Computed values

[PBEsol+DMFT] Zr3Fe2Rh, (110) film, about 9 Å thick ({110} on the underlying cubic axes): Sommerfeld parameter γ = 14.862 mJ/(mol K²)
[PBEsol+DMFT] NbZr2Si2 (P4/mbm): Sommerfeld parameter γ = 4.530 mJ/(mol K²)
[PBEsol+DMFT] Al2Co3 (R-3m): Sommerfeld parameter γ = 47.210 mJ/(mol K²)
[PBEsol+DMFT] Zn2AuTi (F-43m): Sommerfeld parameter γ = 5.780 mJ/(mol K²)